According to r2SCAN meta-GGA, the (110) BaPtSi surface [P213, No. 198] (top layer Ba, then BaPtSi) has an average surface stress (fxx + fyy)/2 (positive in tension) of 0.3 N/m.
At the r2SCAN+rVV10 level, the (11-20) MgCdSe2 surface [R3m, No. 160] (top layer MgCdSe2, then MgCdSe2) shows an average surface stress (fxx + fyy)/2 (positive in tension) of 0.2 N/m.
At the r2SCAN meta-GGA level, the (10-11) surface of ZrTiN2 [R-3m] (ending in half a plane of Ti over N) shows an average surface stress (fxx + fyy)/2 (positive in tension) of 0.2 N/m.
According to r2SCAN meta-GGA, the (111) ScRh3C surface [Pm-3m, No. 221] (top layer half a plane of C, then ScRh3) has an average surface stress (fxx + fyy)/2 (positive in tension) of 1.8 N/m.
At the r2SCAN meta-GGA level, the (0001) MoRu3 surface [P63/mmc, No. 194] (top layer MoRu3, then MoRu3) shows an average surface stress (fxx + fyy)/2 (positive in tension) of 2.7 N/m.
According to r2SCAN meta-GGA, the (0001) surface of Mg5Pd2 [P63/mmc] (ending in half a plane of Mg over 3 Mg) has an average surface stress (fxx + fyy)/2 (positive in tension) of 1.3 N/m.
At the r2SCAN meta-GGA level, the (100) B11 ZrAg surface [P4/nmm, No. 129] (top layer ZrAg, then ZrAg) shows an average surface stress (fxx + fyy)/2 (positive in tension) of 2.1 N/m.
According to r2SCAN+rVV10, the (10-10) Ba3MoN3 surface [P63/m, No. 176] (top layer Ba, then N) has an average surface stress (fxx + fyy)/2 (positive in tension) of 0.7 N/m.
According to r2SCAN meta-GGA, the (001) surface of tarapacaite (K2CrO4) (top layer K, then 2 O) has an average surface stress (fxx + fyy)/2 (positive in tension) of 0.1 N/m.
At the r2SCAN+rVV10 level, the (011) orthorhombic black P surface (top layer P, then P) shows an average surface stress (fxx + fyy)/2 (positive in tension) of 0.0 N/m.
At the r2SCAN+rVV10 level, the (11-1) surface of Ba3Al2S6 [C2/c] (ending in BaS over S) shows an average surface stress (fxx + fyy)/2 (positive in tension) of 0.2 N/m.
According to r2SCAN meta-GGA, the (111) TaH2 surface [Fm-3m, No. 225] (top layer H, then Ta) has an average surface stress (fxx + fyy)/2 (positive in tension) of 4.1 N/m.
At the r2SCAN meta-GGA level, the (010) La2AuP2O surface [C2/m, No. 12] (top layer La2AuP2O, then La2AuP2O) shows an average surface stress (fxx + fyy)/2 (positive in tension) of 0.5 N/m.
According to r2SCAN+rVV10, the (001) surface of Sr2Sb [I4/mmm] (ending in Sr over Sb) has an average surface stress (fxx + fyy)/2 (positive in tension) of 0.8 N/m.
At the r2SCAN meta-GGA level, the (10-10) CrN surface [P63/mmc, No. 194] (top layer N, then 2 Cr) shows an average surface stress (fxx + fyy)/2 (positive in tension) of 0.9 N/m.
According to r2SCAN meta-GGA, the (103) surface of Mn2FeAl3 [P4/mmm] (ending in Mn2FeAl3 over Mn2FeAl3) has an average surface stress (fxx + fyy)/2 (positive in tension) of 0.8 N/m.